First-principles data

Crystal & Symmetry & Theory & Net magnetic moment [μB/formula unit] \\
\hline
SrIBr & Pnma, #62 & vdW-DF3-opt2 & 0.00 \\
Ce$_{3}$B$_{2}$N$_{4}$ & Immm, #71 & DFT (r2SCAN) & 2.13 \\